Simulation summary

| compound | symmetry | system | method | remark | result |
|---|---|---|---|---|---|
| Ca3MgO4 | Pmmm | As substituting for O (site 2 of 3), 1 in 16 | r2SCAN+D3(BJ) | - | cell spin magnetic moment 1 μ_B; largest atomic spin magnetic moment 0.468 μ_B |
| Y2LuScO6 | P-6m2 | substitutional N impurity at the O site (NO) (next to 3 Lu), 1/18 substitution | GAM | - | cell spin magnetic moment 1.001 μ_B; largest atomic spin magnetic moment 0.516 μ_B |
| TiMo2Se2Te4 | P3m1 | neutral missing Te atom (VTe) (site 1 of 4), 36 atoms/cell | r²SCAN | doubtful: the moment doesn't fit the electron count, so bands are partly filled on this k-mesh | cell spin magnetic moment 0.696 μ_B; largest atomic spin magnetic moment 0.078 μ_B |
| Rb4RhO5 | I4 | N substituting for O (site 1 of 2), 1 in 15 | GGA-PBEsol | - | cell spin magnetic moment 6 μ_B; largest atomic spin magnetic moment 1.161 μ_B |
| NaTl2MnCl6 | I4/m | neutral missing Cl atom (VCl) (next to 1 Mn), 30 atoms/cell | r²SCAN | - | cell spin magnetic moment 13 μ_B; largest atomic spin magnetic moment 4.388 μ_B |
| high-pressure clinoenstatite (magnesium metasilicate) | C2/c | substitutional Fe impurity at the Si site (FeSi), Fe doping level: 12.5% | GGA-PBEsol | - | cell spin magnetic moment 4 μ_B; largest atomic spin magnetic moment 2.809 μ_B |
| LiScPdSn | F-43m | neutral Sc-on-Li antisite (ScLi), 32 atoms/cell | TM | doubtful: the moment doesn't fit the electron count, so bands are partly filled on this k-mesh | cell spin magnetic moment 0.903 μ_B; largest atomic spin magnetic moment 0.346 μ_B |
| Na2LiTlCl6 | R3 | substitutional Pb impurity at the Na site (PbNa) (site 1 of 2), 1/6 substitution | PBEsol+D3(BJ) | - | cell spin magnetic moment 0.999 μ_B; largest atomic spin magnetic moment 0.303 μ_B |
| TaIrZn2 | F-43m | substitutional Ni impurity at the Zn site (NiZn) (next to 4 Ir and 4 Zn), 1/16 substitution | PBEsol+SOC | doubtful | cell spin magnetic moment 0.403 μ_B; largest atomic spin magnetic moment 0.094 μ_B; largest orbital moment magnitude on any atom 0.011 μ_B |
| 2H-barium nickel trioxide | - | substitutional Rh impurity at the Ni site (RhNi), 1/6 substitution | PBEsol+U | - | cell spin magnetic moment 1 μ_B; largest atomic spin magnetic moment 0.615 μ_B |
| pseudo-hollandite TlCr5Se8 | - | neutral Se-on-Cr antisite (SeCr) (site 1 of 3), 28 atoms/cell | r2SCAN+rVV10 | - | cell spin magnetic moment 28 μ_B; largest atomic spin magnetic moment 3.137 μ_B |
| ZrVO4F | C2/m | substitutional Hf impurity at the vanadium site (Hf_V), 1/4 substitution | GGA-PBEsol | - | cell spin magnetic moment 1 μ_B; largest atomic spin magnetic moment 0.278 μ_B |
| lithium cobalt(II) phosphate (LiCoPO4) | C2/c | neutral P-on-Co antisite (PCo), 42 atoms/cell | r2SCAN+rVV10 | - | cell spin magnetic moment 14 μ_B; largest atomic spin magnetic moment 2.557 μ_B |
| Mg3Cd2HgS6 | P3m1 | substitutional Au impurity at the Hg site (AuHg), 1/4 substitution | GGA-PBEsol | doubtful: the moment doesn't fit the electron count, so bands are partly filled on this k-mesh | cell spin magnetic moment 0.556 μ_B; largest atomic spin magnetic moment 0.132 μ_B |
| Mg3HgZn4Te8 | P3m1 | substitutional Cu impurity at the Zn site (CuZn) (site 1 of 4), 1/12 substitution | r2SCAN+D3(BJ)-ATM | doubtful: the moment doesn't fit the electron count, so bands are partly filled on this k-mesh | cell spin magnetic moment 0.549 μ_B; largest atomic spin magnetic moment 0.097 μ_B |